Compound & Symmetry & Theory & Result \\
\hline
V₃SeBr₇ & Cm & r²SCAN+U+rVV10 & unit cell volume 572.0 Å³; number of atoms in the cell 22 \\
CsAlSbI₇ & P3m1 & r²SCAN+rVV10 & volume of the conventional unit cell 441.6 Å³; number of formula units Z 1 \\
LiPd2Sn & Fm-3m & DFT (r2SCAN) & unit cell volume (Z = 4) 249.3 Å³ \\
La₂Ni₂Zn₃Al & Cm & DFT (r2SCAN) & cell volume V 297.6 Å³; number of atoms in the cell 16 \\